Computed values

We ran r2SCAN on TiNiCu (I4mm) and found that its total magnetic moment per atom is 0.0 μ_B/atom.
We ran r2SCAN on Cs₂Ge₂O₃ (R3̄m) and found that its total magnetic moment per atom is 0.0 μ_B/atom.
When EuCr₂O₄ (P2/c) is calculated with r2SCAN+U, the total magnetic moment per atom is 1.0 μ_B/atom.
We ran r2SCAN on Ti₅Pb₃O (P6₃/mcm) and found that its total magnetic moment per atom is 0.0 μ_B/atom.
We ran PBE on C11b Zr₂Cu and found that its total magnetic moment per atom is 0.0 μ_B/atom.
We ran r2SCAN on MnPb₈O (C2/m) and found that its total magnetic moment per atom is 0.0 μ_B/atom.
When rock-salt ScSb (Fm-3m) is calculated with PBE, the total magnetic moment per atom is 0.0 μ_B/atom.
We ran r2SCAN+rVV10 on FeSeBr7 (Pc) and found that its total magnetic moment per atom is 0.0 μ_B/atom.